{"formula": "NbI₅", "sg": "P1̄", "xc": "PBE0", "cell volume (12 atoms) [Å³]": 551.8}
{"formula": "Sn₂SrP₂", "sg": "R3̄m", "xc": "DFT-r2SCAN", "cell volume (hexagonal axes) [Å³]": 392.9, "number of atoms in the cell": 15, "volume per atom [Å³]": 26.19}
{"formula": "ordered Hg₀.₃₇₅Zn₀.₆₂₅S", "sg": "P3m1", "xc": "DFT-r2SCAN", "cell volume [Å³]": 348.9, "number of atoms in the cell": 16}
{"formula": "PtI2", "sg": "Pnnm", "xc": "DFT-r2SCAN", "cell volume (Z = 2) [Å³]": 230.1, "volume per atom [Å³]": 38.35}
{"formula": "NbH", "sg": "I4̄m2", "xc": "DFT-r2SCAN", "cell volume [Å³]": 41.64, "number of formula units Z": 2}
{"formula": "MgRhPtGa", "sg": "F-43m", "xc": "DFT-r2SCAN", "cell volume (16 atoms) [Å³]": 229.1}
{"formula": "AuPdRhZr", "sg": "Pmmm", "xc": "PET-MAD-S 1.6 (machine-learned potential)", "cell volume [Å³]": 65.32, "number of formula units Z": 1}
{"formula": "cubic AlP", "xc": "r2SCAN+rVV10", "cell volume (8 atoms) [Å³]": 163.7, "volume per atom [Å³]": 20.46}
{"formula": "CaBrCl", "sg": "P2/m", "xc": "PET-OMAD-S+D3(BJ) (machine-learned potential)", "cell volume [Å³]": 173.6, "number of formula units Z": 2}
{"formula": "half-Heusler PdScSb", "sg": "F4̄3m", "xc": "DFT-r2SCAN", "cell volume (Z = 4) [Å³]": 255.1, "volume per atom [Å³]": 21.26}
{"formula": "NaLiCdO2", "sg": "P3m1", "xc": "DFT-r2SCAN", "cell volume (5 atoms) [Å³]": 61.70}
{"formula": "HgK₂O₂", "sg": "I4/mmm", "xc": "DFT-r2SCAN", "cell volume (Z = 2) [Å³]": 212.2, "volume per atom [Å³]": 21.22}
{"formula": "Na₁₅LiSi₇O₂₄", "sg": "P1", "xc": "DFT-HSE06", "cell volume [Å³]": 633.1, "number of atoms in the cell": 47}
{"formula": "TaKN₂", "sg": "I4̄2d", "xc": "DFT-r2SCAN", "cell volume [Å³]": 294.7, "number of atoms in the cell": 16, "volume per atom [Å³]": 18.42}
{"formula": "Ba₂H₃I", "sg": "P3̄m1", "xc": "mBEEF", "cell volume [Å³]": 149.3, "number of formula units Z": 1, "volume per atom [Å³]": 24.88}
{"formula": "Y₅C", "sg": "C2/m", "xc": "DFT-r2SCAN", "cell volume [Å³]": 694.8, "number of atoms in the cell": 24}
{"formula": "AuBa₂O₂Cl", "sg": "R3̄m", "xc": "DFT-HSE06", "cell volume (hexagonal axes) [Å³]": 469.4, "number of atoms in the cell": 18, "volume per atom [Å³]": 26.08}
{"formula": "rutile NbO2", "sg": "P42/mnm", "xc": "DFT-PBE", "cell volume (6 atoms) [Å³]": 71.38}
{"formula": "Cr12Co3Ru", "sg": "Fm-3", "xc": "DFT-r2SCAN", "cell volume (Z = 4) [Å³]": 725.7}
{"formula": "Pt₅PdFe₂", "sg": "Fmmm", "xc": "EAM (force field)", "cell volume (Z = 4) [Å³]": 443.2}
{"formula": "Sr₂GeO₂S₂", "sg": "C2/m", "xc": "DFT-r2SCAN", "cell volume (14 atoms) [Å³]": 258.9}
{"formula": "Cd₃V", "sg": "Pm3̄m", "xc": "DFT-r2SCAN", "remark": "not the ground state", "cell volume [Å³]": 78.99, "number of formula units Z": 1, "volume per atom [Å³]": 19.75}
{"formula": "SnCdAg₂Te₄", "sg": "I4̄2m", "xc": "DFT-PBEsol", "cell volume (Z = 2) [Å³]": 525.1}
{"formula": "MgCdZn2Se3S", "sg": "Cm", "xc": "DFT-r2SCAN", "cell volume [Å³]": 386.5, "number of formula units Z": 2}